CdNa₂Sb₂Yb in Pmc2₁; r²SCAN+rVV10; bulk over shear modulus 1.86; longitudinal sound speed 3.23 km/s; transverse sound speed 1.80 km/s; mean sound speed 2.01 km/s; Debye temperature 199 K; minimum lattice thermal conductivity 0.42 W/(m K)
MnO₃Zn in R3̄; r²SCAN+U; bulk over shear modulus 3.03; longitudinal sound speed 6.95 km/s; transverse sound speed 3.32 km/s; mean sound speed 3.74 km/s; Debye temperature 521 K; minimum lattice thermal conductivity 1.7 W/(m K)
In2GaVO6 in R3, at 300 K; r²SCAN+U; frequency below which heat is carried (50%) 67 cm-1; frequency below which heat is carried (90%) 150 cm-1
potassium yttrium tetrafluoride in P3₁; r2SCAN; elastic constant (C15) 0.7 GPa
O₄PtSn in Fdd2; PBEsol (remark: doubtful); static dielectric constant 13.4
L12 Rh₃Ta; PBEsol; formation energy -0.61 eV/atom
C₂H₁₀MgN₈O₄ in P2₁/c; HSE06; theoretical band gap 6.70 eV
F₆IrMg in R3̄; r2SCAN; hole mass (in the ab plane) 16 m_e; hole mass (along c) 15 m_e
VOF3 in P21/c, O vacancy; r²SCAN+rVV10 with HSE06 band edges (remark: further charges may be stable); transition level above valence band (+2/+1) 1.26 eV; transition level below conduction band (+2/+1) 4.13 eV; transition level above valence band (+1/0) 3.51 eV; transition level below conduction band (+1/0) 1.89 eV
strontium zinc oxide in Pnma; HSEsol; net magnetic moment 0.00 μB/atom
amorphous Al62La31Sc7 oxide; r²SCAN+rVV10 (remark: a learned potential made the glass); Cahill-Pohl minimum thermal conductivity at 300 K 1.0 W/(m K); Cahill-Pohl minimum thermal conductivity at high temperature 1.2 W/(m K); longitudinal speed of sound 5.88 km/s; transverse speed of sound 3.09 km/s
Ir₅Ti₆V in Cmmm, (010)-oriented surface; r2SCAN; work function 4.53 eV
Au₂Cd₃ in P3̄m1; MS-B86bl; density of states within about 0.2 eV of the Fermi level 0.330 states/eV per atom
CoMnV4O12 in P1; r²SCAN+U; energy above hull 0.0 meV/atom; density 3.43 g/cm³
CuSnV₂ in P4/mmm; r2SCAN; electrons per atom (filled shells, Sn 5p) 3.2; band centre from the Fermi level (filled shells, Sn 5p) -3.88 eV
Cu₂MgZr₂ in P4/mbm; r2SCAN; absorption of a small sphere in water (400 to 700 nm) 17 μm²/μm³; absorption of a small sphere in water (700 to 1350 nm) 5.1 μm²/μm³
sodium hexafluorotitanate in P321, at 300 K; r2SCAN; lattice thermal conductivity within one 100 nm grain (a) 1.1 W/(m K); lattice thermal conductivity within one 100 nm grain (b) 1.1 W/(m K); lattice thermal conductivity within one 100 nm grain (c) 0.95 W/(m K)
ZrAl₃ (001)/Co₃O₄ (100) interface; r²SCAN+rVV10; shortest distance across 1.85 Å; interface dipole -1.21 eV
AgCuAl2O4 in P-6m2, +0.5% biaxial strain in the (0001) plane; r2SCAN; lowest optical phonon at the zone centre (negative if imaginary) 61.56 cm⁻¹; mean lattice thermal conductivity at 300 K 37.64 W/(m K); lattice thermal conductivity across the c axis at 300 K 41.51 W/(m K); lattice thermal conductivity along the c axis at 300 K 29.91 W/(m K); mean lattice thermal conductivity at 300 K with a single isotope of each element 38.05 W/(m K)
CuLa₂P₃Pd₄ in P4̄m2; r2SCAN; permittivity at 633 nm (ε1) 1.9; permittivity at 633 nm (ε2) 13
Ag₈In₂Sc in C2/m; r2SCAN; unscreened plasma energy of free electrons 4.60 eV; least unscreened plasma energy over polarisations 3.96 eV; lowest plasmon 9.10 eV; plasmonic quality −ε1/ε2 at 633 nm 0.64; sunlight absorbed by an opaque piece 28 %; daylight through a 10 nm film 20 %
CaLa2Cu9 in R-3m; r2SCAN; states at the Fermi level per eV per atom of its element (Ca 3d) 0.34; states at the Fermi level per eV per atom of its element (La 5d) 0.97; states at the Fermi level per eV per atom of its element (La 4f) 0.13; states at the Fermi level per eV per atom of its element (Cu 3d) 0.075
infinite-layer LaNiO₂; LDA; lowest optical phonon at the zone centre (negative if imaginary) 111.2 cm⁻¹
F₈KNa₂Th in I4̄m2; r2SCAN; quadrupole coupling size (Th) 10.5 MHz; highest NQR line (Th) 3.16 MHz; field gradient Vzz (F) 4.53 ×10²¹ V/m²; field gradient's asymmetry (F) 0.59
Al₆CrLi in P4/mmm; r2SCAN; mean Bader charge (Li) 0.85 e; mean Bader charge (Cr) -0.10 e; mean Bader charge (Al) -0.12 e
CuMg₅Zn in P4/mmm; r2SCAN; colour CIELAB (L*) 91; colour CIELAB (a*) -1; colour CIELAB (b*) -2; colour CIELAB (C*) 3
Bi₃SbGeTe₇ in P3̄m1, random-alloy phase; HSE06; theoretical gap bowing -0.02 eV
Ni₄Pt₃W in C2/m; r2SCAN; states at Fermi level with spin-orbit coupling 0.82 per eV per atom; cohesive energy with spin-orbit coupling 5.30 eV/atom
monoclinic hafnium oxide in P2₁/c, La substituting for Hf (La(Hf)); HSE06; transition level above valence band (+1/-1) 0.79 eV; transition level below conduction band (+1/-1) 4.92 eV
Ba₂O₆ScTi in Fm3̄m, neutral vacancy on the Ba sublattice (V(Ba)), 30-atom cell, from the pure elements; MACE-MPA-0 (machine-learned potential); formation energy 8.40 eV
Au₃NaTe₄Zr in P4̄2m, -1.2% biaxial strain in the (100) plane; r²SCAN+SOC (remark: doubtful); mean electron effective mass 0.50 m_e
La3Rh4Ga4 in I-43m; r2SCAN; volume 20.7 Å³/atom